Simulation summary

[DFT-r2SCAN] ZnNiLi2Sb2 (Pna2_1, No. 33): cell volume = 440.2 Å³, number of formula units Z = 4